DFT results

substitutional Se at the SiO2/Si(110) interface, Si site, graded interface model, areal density 1.59 × 10¹⁴ cm⁻² / r2SCAN (remark: another sort of site lies lower; energies inside the oxide are probably several eV too high; a lone dopant may differ; an idealized interface; this method failed its lab check) / relative energy when substituting for Si in the bulk-like region of Si (main interface site = 0) 1.12 eV / energy on the substitutional site in the fifth atomic layer of Si relative to the main interface site 1.16 eV / total energy with the impurity replacing Si in the first atomic layer of Si minus that with it at the main interface site 0.00 eV / energy change on moving the impurity from the main interface site to a substitutional site in the second atomic layer of Si 0.85 eV / substitutional site energy on the Si site at the interface, relative to the main interface site 0.26 eV / substitutional site energy on the O site at the interface, relative to the main interface site -1.76 eV